Simulation summary

Calculations on magnesium at the copper position (Mg_Cu) in stannite-type copper zinc tin selenide (in the growth that favours it most) with r2SCAN with HSE06 band edges yield a charge-state +1 formation energy (E_F at the VB maximum) of 0.04 eV and a charge-state 0 formation energy (E_F at the VB maximum) of 0.64 eV.

With r2SCAN with HSE06 band edges, we obtain for Mg on Y's site in KY3F10 (space group Fm-3m) (in the growth that favours it most) a charge-state 0 formation energy (E_F at the VB maximum) of 0.98 eV and a charge-state -1 formation energy (E_F at the VB maximum) of 4.12 eV.

Calculations on O vacancy in AuSeO3 (space group P-1) (site 2i at 0.27 0.66 0.46, in equilibrium with the phases into which the crystal would decompose) with r2SCAN+rVV10 with HSE06 band edges (remark: further charges may be stable) yield a charge-state 0 formation energy (E_F at the VB maximum) of 0.95 eV.

Calculations on interstitial copper (Cuᵢ) in hexagonal LaHPo (space group No. 187) (in the growth that favours it most) with r2SCAN with HSE06 band edges yield a charge-state +2 formation energy (E_F at the VB maximum) of -0.79 eV, a charge-state +1 formation energy (E_F at the VB maximum) of -0.60 eV and a charge-state 0 formation energy (E_F at the VB maximum) of 1.61 eV.

With r2SCAN+rVV10 with HSE06 band edges, we obtain for arsenic at the selenium position (As_Se) in orthorhombic diantimony triselenide (site 4c at 0.37 0.25 0.55, in the growth that favours it most) a charge-state +1 formation energy (E_F at the VB maximum) of 0.05 eV, a charge-state 0 formation energy (E_F at the VB maximum) of 1.03 eV and a charge-state -1 formation energy (E_F at the VB maximum) of 1.20 eV.

With r2SCAN with HSE06 band edges, we obtain for Bi on Sr's site in SrBiO2Br (space group Cmcm) (in the growth that favours it most) (remark: further charges may be stable) a charge-state +1 formation energy (E_F at the VB maximum) of -2.54 eV.

Calculations on Si on Ga's site in SrGa2O4 (space group P21/c) (site 4e at 0.26 0.61 0.93, in the growth that favours it most) with r2SCAN with HSE06 band edges (remark: further charges may be stable) yield a charge-state +1 formation energy (E_F at the VB maximum) of -2.90 eV and a charge-state -1 formation energy (E_F at the VB maximum) of 6.22 eV.

Calculations on nitrogen on the indium site (N_In) in tetragonal ordered In₀.₅Ga₀.₅N (space group No. 122) (in equilibrium with the phases into which the crystal would decompose) with r2SCAN with HSE06 band edges yield a charge-state +2 formation energy (E_F at the VB maximum) of 4.92 eV and a charge-state +1 formation energy (E_F at the VB maximum) of 5.45 eV.

With r2SCAN with HSE06 band edges, we obtain for tin at the indium position (Sn_In) in rhombohedral ScInS₂ (space group No. 166) (in the growth that favours it most) a charge-state +1 formation energy (E_F at the VB maximum) of 0.55 eV, a charge-state 0 formation energy (E_F at the VB maximum) of 1.28 eV, a charge-state -1 formation energy (E_F at the VB maximum) of 1.85 eV, a charge-state -2 formation energy (E_F at the VB maximum) of 2.35 eV and a charge-state -3 formation energy (E_F at the VB maximum) of 2.75 eV.

With r2SCAN+rVV10 with HSE06 band edges, we obtain for a bromine vacancy (V_Br) in tetragonal praseodymium oxide bromide (PrOBr) (space group No. 129) (in the growth that favours it most) a charge-state +1 formation energy (E_F at the VB maximum) of -3.48 eV, a charge-state 0 formation energy (E_F at the VB maximum) of 0.62 eV and a charge-state -1 formation energy (E_F at the VB maximum) of 5.47 eV.

With r2SCAN with HSE06 band edges, we obtain for aluminum at the zinc position (Al_Zn) in tetragonal LaZnPO (space group No. 129) (in the growth that favours it most) (remark: further charges may be stable) a charge-state +1 formation energy (E_F at the VB maximum) of 0.04 eV and a charge-state 0 formation energy (E_F at the VB maximum) of 1.47 eV.

Calculations on B vacancy in BaHf(BO3)2 (space group R-3c) (in the growth that favours it most) with r2SCAN with HSE06 band edges (remark: further charges may be stable) yield a charge-state +2 formation energy (E_F at the VB maximum) of 1.22 eV, a charge-state +1 formation energy (E_F at the VB maximum) of 2.32 eV, a charge-state 0 formation energy (E_F at the VB maximum) of 4.50 eV, a charge-state -1 formation energy (E_F at the VB maximum) of 6.65 eV, a charge-state -2 formation energy (E_F at the VB maximum) of 9.39 eV and a charge-state -3 formation energy (E_F at the VB maximum) of 12.15 eV.